Simulation summary

1. tetragonal rutile O2V, double counting: fixed, kelvin: 600: PBEsol+DMFT at 600 K with a fixed double counting relative DMFT spectral weight of the magnetic ions at the poorer gap edge (taken as 0 for no gap or a gap set by a wide band) 0.0 %
2. BaLaV2O6 (P4/mmm), double counting: following, kelvin: 600: PBEsol+DMFT at 600 K relative DMFT spectral weight of the magnetic ions at the poorer gap edge (taken as 0 for no gap or a gap set by a wide band) 0.0 %
3. Co3Cu2MgO8 (R-3m), double counting: following, kelvin: 1200: PBEsol+DMFT at 1200 K relative DMFT spectral weight of the magnetic ions at the poorer gap edge (taken as 0 for no gap or a gap set by a wide band) 0.0 %
4. Co5Zn (P-3m1), double counting: fixed, kelvin: 600: PBEsol+DMFT at 600 K with a fixed double counting relative DMFT spectral weight of the magnetic ions at the poorer gap edge (taken as 0 for no gap or a gap set by a wide band) 0.0 %, average long-lived magnetic moment of the Co atoms from DMFT 1.1 μ_B
5. MnRhTi2 (Fm-3m), double counting: fixed, kelvin: 600: PBEsol+DMFT at 600 K with a fixed double counting relative DMFT spectral weight of the magnetic ions at the poorer gap edge (taken as 0 for no gap or a gap set by a wide band) 0.0 %
6. La2Mn2O2S3 (I-4m2), double counting: following, kelvin: 600: PBEsol+DMFT at 600 K relative DMFT spectral weight of the magnetic ions at the poorer gap edge (taken as 0 for no gap or a gap set by a wide band) 34 %
7. KMnO2 (C2/m), double counting: following, kelvin: 600: PBEsol+DMFT at 600 K relative DMFT spectral weight of the magnetic ions at the poorer gap edge (taken as 0 for no gap or a gap set by a wide band) 60 %
8. Mn4SiO6 (I-4), double counting: following, kelvin: 600: PBEsol+DMFT at 600 K relative DMFT spectral weight of the magnetic ions at the poorer gap edge (taken as 0 for no gap or a gap set by a wide band) 0.0 %
9. Ni2Pd2Be (I4/mmm), double counting: fixed, kelvin: 600: PBEsol+DMFT at 600 K with a fixed double counting relative DMFT spectral weight of the magnetic ions at the poorer gap edge (taken as 0 for no gap or a gap set by a wide band) 0.0 %
10. Sr2MgMn2P2O2 (I4/mmm), double counting: following, kelvin: 600: PBEsol+DMFT at 600 K relative DMFT spectral weight of the magnetic ions at the poorer gap edge (taken as 0 for no gap or a gap set by a wide band) 36 %
11. Br7Mn2Ru (C2/m), double counting: following, kelvin: 600: PBEsol+DMFT at 600 K relative DMFT spectral weight of the magnetic ions at the poorer gap edge (taken as 0 for no gap or a gap set by a wide band) 78 %
12. Y2MnCo3 (R-3m), double counting: fixed, kelvin: 600: PBEsol+DMFT at 600 K with a fixed double counting relative DMFT spectral weight of the magnetic ions at the poorer gap edge (taken as 0 for no gap or a gap set by a wide band) 0.0 %